[DFT (r2SCAN)] ordered Ba0.5Sr0.5AgSeF (space group P4mm): largest longitudinal piezoelectric stress constant = 0.17 C/m², highest longitudinal piezoelectric charge constant d = 2.9 pC/N, maximum shear piezoelectric charge constant = 5.1 pC/N, absolute value of the hydrostatic piezoelectric charge coefficient = 1.2 pC/N, effective g_33 along the optimum direction = 26.5 mV m/N, square of the maximum thickness-mode electromechanical coupling factor = 0.3 %
[DFT (r2SCAN)] AlO5ScSr2 (space group Ima2): largest longitudinal piezoelectric stress constant = 0.69 C/m², highest longitudinal piezoelectric charge constant d = 4.6 pC/N, maximum shear piezoelectric charge constant = 8.5 pC/N, absolute value of the hydrostatic piezoelectric charge coefficient = 4.5 pC/N, effective g_33 along the optimum direction = 33.3 mV m/N, square of the maximum thickness-mode electromechanical coupling factor = 1.8 %
[DFT (r2SCAN)] ordered ZnSn0.5Si0.5As2 (space group I-42m): largest longitudinal piezoelectric stress constant = 0.06 C/m², highest longitudinal piezoelectric charge constant d = 0.6 pC/N, maximum shear piezoelectric charge constant = 1.9 pC/N, absolute value of the hydrostatic piezoelectric charge coefficient = 0.0 pC/N, effective g_33 along the optimum direction = 4.5 mV m/N, square of the maximum thickness-mode electromechanical coupling factor = 0.0 %
[r2SCAN+rVV10 and r2SCAN] ordered Mg0.2Cd0.8S (space group I-4): largest longitudinal piezoelectric stress constant = 0.39 C/m², highest longitudinal piezoelectric charge constant d = 7.7 pC/N, maximum shear piezoelectric charge constant = 13.4 pC/N, absolute value of the hydrostatic piezoelectric charge coefficient = 0.0 pC/N, effective g_33 along the optimum direction = 99.5 mV m/N, square of the maximum thickness-mode electromechanical coupling factor = 2.2 %
[r2SCAN+U and HSE06] AlMoO6Sc2 (space group R3): largest longitudinal piezoelectric stress constant = 0.93 C/m², highest longitudinal piezoelectric charge constant d = 4.6 pC/N, maximum shear piezoelectric charge constant = 5.6 pC/N, absolute value of the hydrostatic piezoelectric charge coefficient = 2.4 pC/N, effective g_33 along the optimum direction = 34.5 mV m/N, square of the maximum thickness-mode electromechanical coupling factor = 2.4 %
[DFT (r2SCAN)] SrWN3 (space group P1): largest longitudinal piezoelectric stress constant = 1.79 C/m², highest longitudinal piezoelectric charge constant d = 18.6 pC/N, maximum shear piezoelectric charge constant = 29.7 pC/N, absolute value of the hydrostatic piezoelectric charge coefficient = 10.3 pC/N, effective g_33 along the optimum direction = 125 mV m/N, square of the maximum thickness-mode electromechanical coupling factor = 14.9 %
[DFT (r2SCAN)] HfO12P3Ta (space group R3c): largest longitudinal piezoelectric stress constant = 0.05 C/m², highest longitudinal piezoelectric charge constant d = 1.8 pC/N, maximum shear piezoelectric charge constant = 2.1 pC/N, absolute value of the hydrostatic piezoelectric charge coefficient = 0.4 pC/N, effective g_33 along the optimum direction = 22.7 mV m/N, square of the maximum thickness-mode electromechanical coupling factor = 0.0 %
[r2SCAN+rVV10 and r2SCAN] Ba4SnTe5 (space group I4): largest longitudinal piezoelectric stress constant = 0.17 C/m², highest longitudinal piezoelectric charge constant d = 6.0 pC/N, maximum shear piezoelectric charge constant = 13.9 pC/N, absolute value of the hydrostatic piezoelectric charge coefficient = 3.2 pC/N, effective g_33 along the optimum direction = 33.2 mV m/N, square of the maximum thickness-mode electromechanical coupling factor = 0.4 %